DFT results

We ran r2SCAN+U ΔSCF, scaled to measurement on monoclinic C3S (space group No. 8) (remark: in a strongly distorted host) and found that its est. first 4f-to-5d transition energy of Ce(III) in absorption is 2.93 eV.
When LaMgAl₁₁O₁₉ (lanthanum magnesium aluminate) (space group No. 186) is calculated with r2SCAN+U ΔSCF, scaled to measurement, the est. first 4f-to-5d transition energy of Ce(III) in absorption is 4.46 eV.